Simulation summary

r2SCAN gives Zr<sub>6</sub>InC in R-3 a V<sub>zz</sub>(Zr) of -8.89 ×10²¹ V/m², an asymmetry parameter of the electric field gradient at Zr of 0.25, a modulus of the zirconium nuclear quadrupole coupling e²Qq/h of 37.8 MHz, a highest-frequency Zr NQR line of 11.2 MHz, a V<sub>zz</sub>(In) of 1.81 ×10²¹ V/m² and an asymmetry parameter of the electric field gradient at In of 0.00.

PBEsol gives MoB in I41/amd (+1.5% shear strain between [110] and [001]) (remark: without LO-TO splitting) a highest optical phonon frequency at Γ of 674 cm^-1.

r2SCAN+rVV10 gives Tl<sub>2</sub>SrPuCl<sub>8</sub> in P2/m an electron band mass of 15.00 m0.

PET-OMAD-S (machine-learned potential) predicts that HfIr2In in I4/mmm has a formation energy of -0.6 eV per atom.

r2SCAN+rVV10 predicts that K<sub>2</sub>LaAcTe<sub>4</sub> in P2/m has a single-crystal elastic constant C11 of 55.7 GPa, a single-crystal elastic constant C12 of 15.8 GPa, a single-crystal elastic constant C13 of 17.8 GPa, a single-crystal elastic constant C22 of 55.7 GPa, a single-crystal elastic constant C23 of 18.0 GPa and a single-crystal elastic constant C33 of 37.0 GPa.

r2SCAN+rVV10 gives Tl<sub>2</sub>YP<sub>2</sub>S<sub>7</sub> in C2/c a distance to the convex hull of 0.0 meV per atom, a cohesive energy E<sub>c</sub> of 4.03 eV per atom, a mass per unit volume of 4.38 g/cm3 and a SOC-corrected formation energy of -0.865 eV per atom.

r2SCAN gives Fe2IrZn in P4/mmm a per-atom electron population of the occupied Fe(3d) states of 6.7, a Fe 3d-band center vs. E<sub>F</sub> (occupied states) of -2.94 eV, a per-atom electron population of the occupied Ir(5d) states of 8.3, an Ir 5d-band center vs. E<sub>F</sub> (occupied states) of -3.02 eV, a per-atom electron population of the occupied Zn(3d) states of 9.9 and a Zn 3d-band center vs. E<sub>F</sub> (occupied states) of -7.48 eV.

rVV10 gives ordered Hf<sub>0.25</sub>Zr<sub>0.75</sub>Se<sub>3</sub> in Cm a V/N of 25 Å³ per atom.

r2SCAN gives Sc<sub>3</sub>InO<sub>6</sub> in P-3m1 a formation energy of -3.3 eV per atom.

r2SCAN gives DyZnGa in P-6m2 a mass per unit volume of 8.35 g/cm3, an energy relative to competing phases of 13 meV per atom and a Fermi-level density of states of 0.12 per eV per atom.

HSE06 gives CuNpO<sub>2</sub>(TeO<sub>3</sub>)<sub>2</sub> in P-1 a calculated E<sub>g</sub>^dir of 2.95 eV.

r2SCAN gives CaAl<sub>2</sub>C<sub>2</sub> in P-3m1 a distance to the convex hull of 0.0 meV per atom, a cohesive energy E<sub>c</sub> of 5.25 eV per atom and a mass per unit volume of 3.02 g/cm3.

PBEsol predicts that PdAg3 in I4/mmm has a phonon-limited basal-plane resistivity at 300 K of 1.886 μΩ-cm, a phonon-limited resistivity along the c axis at 300 K of 1.615 μΩ-cm, an electron-phonon coupling parameter of 0.089 and an electron mean free path at 300 K of 58.93 nm.

r2SCAN + spin-orbit coupling predicts that BaPb<sub>4</sub>Cl<sub>10</sub> in R-3m has a r2SCAN band gap with spin-orbit coupling of 3.11 eV.

r2SCAN predicts that Ag1 N1 Ti2 Zr1 in P4/mmm, No. 123 has a V/N of 15 Å³ per atom.

PBEsol predicts that SnSi<sub>5</sub>C<sub>6</sub> in P3m1 ((0001) biaxial strain, ε<sub>∥</sub> = -2.4%, ε<sub>⊥</sub> = 0) has a calculated electronic band gap of 0.4 eV.

HSE06 gives ZnBeS<sub>2</sub> in Pmc2<sub>1</sub> a formation energy of -1.1 eV per atom.

r2SCAN gives FeCoNiZn in F-43m a per-atom electron population of the occupied Fe(3d) states of 6.7, a Fe 3d-band center vs. E<sub>F</sub> (occupied states) of -3.35 eV, a per-atom electron population of the occupied Co(3d) states of 7.9, a Co 3d-band center vs. E<sub>F</sub> (occupied states) of -2.32 eV, a per-atom electron population of the occupied Ni(3d) states of 8.9 and a Ni 3d-band center vs. E<sub>F</sub> (occupied states) of -2.36 eV.

PBEsol gives ordered In<sub>0.25</sub>Ga<sub>0.75</sub>P in Pmm2 a calculated electronic band gap of 1.3 eV.

Meep, on r2SCAN+rVV10 with the gap of HSE06 gives Zn3BeSe4 in I-42m an efficiency of one zone of a flat lens at a wavelength of 532 nm of 66 %.

HSE06 gives NaAc<sub>2</sub>FeSe<sub>6</sub> in Fm-3m an electronic density of states near the Fermi level (within about 0.2 eV) of 0.238 states/eV per atom, a spin polarization near the Fermi level of 26.19 % and a maximum spin magnetic moment on a single atom of 3.346 μB.

r2SCAN+rVV10 shifted to the HSE06 gap gives Au<sub>4</sub>AtCl<sub>3</sub> in Cmm2 a real part of the refractive index for E ∥ a at 589 nm of 2.70, an index of refraction along b at a wavelength of 589 nm of 2.67 and a refractive index for 589 nm light polarised parallel to the c-axis of 2.52.

r2SCAN+U gives Co<sub>3</sub>B<sub>7</sub>O<sub>13</sub>I in R3c a u<sub>rms</sub>,∥c(I, 298 K) of 0.090 Å and a 298 K rms displacement ⟨u_⊥c²⟩^(1/2) of iodine atoms of 0.088 Å.

r2SCAN gives Hf<sub>2</sub>PtGa<sub>2</sub> in P4/mbm a modulus of the gallium nuclear quadrupole coupling e²Qq/h of 12.3 MHz and a highest-frequency Ga NQR line of 7.01 MHz.

r2SCAN+rVV10 predicts that MgAs2 in P21/c has a DOS effective mass m<sub>d</sub>* of the conduction band of 0.26 m0, a conduction-band effective DOS at 300 K of 3.3e+18 cm⁻³, an energy separation to the next conduction band of 0.49 eV, an effective mass of holes of 0.77 m0, a m*<sub>DOS</sub>,h of 3.7 m0 and a hole effective density of states (Nv) at 300 K of 1.8e+20 cm⁻³.

HSE06 predicts that Rb2ZrCl2Br4 in C2/m (-1% uniaxial strain along [010]) has a calculated electronic band gap of 4.0 eV.

r2SCAN gives the (111) surface of UReC<sub>2</sub> in Pnma (outermost layer C (out of UC), subsurface U, Re, C, Re, U (out of UC) and 4 C) a Δz of surface C (positive away from the slab center) of -0.17 Å.

PBEsol+DMFT at 600 K with a fixed double counting, paramagnetic predicts that Y<sub>5</sub>FeRh<sub>4</sub>H<sub>30</sub> in R-3m (double counting: fixed, bands: pbesol, kelvin: 600) has a DMFT-calculated electronic gap of the paramagnet of 0.0 eV, a DMFT quasiparticle mass enhancement m*/m<sub>b</sub> of 3.20, a DMFT Sommerfeld coefficient C<sub>el</sub>/T per formula unit of 76.2 mJ/(mol K²), a maximum single-axis long-lived local moment of the paramagnetic phase from DMFT of 1.10 μB and a largest DMFT instantaneous on-site magnetic moment (z component) of 1.66 μB.

HSE06 gives Ba<sub>2</sub>Sr(PO<sub>4</sub>)<sub>2</sub> in R-3m a calculated E<sub>g</sub>^dir of 7.21 eV and a calculated band-gap energy (incl. SOC) of 7.16 eV.

r2SCAN shifted to the HSE06 gap gives Mg2PaN3 in Immm a long-wavelength refractive index of 2.53, a high-frequency dielectric constant of 6.38, a real refractive index (589 nm) of 2.65, a double refraction at long wavelengths of 0.174, a birefringence value (Δn) at λ = 589 nm of 0.193 and an Abbe number of 15.

r2SCAN+U gives RbCr(SO<sub>4</sub>)<sub>2</sub> in P-3 (temp. 600 K) a κ<sub>L</sub> ∥ c (within one 100 nm grain) of 0.63 W/mK.

perturbation theory (r2SCAN) predicts that Pb4Te3S in R-3m (temperature: 600, bands: hse06, carriers: holes, doping: 19) has an electronic relative permittivity ε<sub>el</sub> provided to AMSET of 21.0.